Computed values

Compound	Space group	Functional	Result
CdMn₄O₅	R-3m	r2SCAN+U	cell volume (hexagonal axes) 341.1 Å³; number of formula units Z 3
Cu₂MgGeSe₄	I-42m	r2SCAN	volume of the conventional unit cell 361.8 Å³; number of atoms in the cell 16
HgTe	F-43m	r2SCAN+SOC	conventional cell volume 282.9 Å³; number of atoms in the cell 8
alumotantite (AlTaO₄)	-	r2SCAN	unit-cell volume (24 atoms) 240.2 Å³; volume per atom 10.01 Å³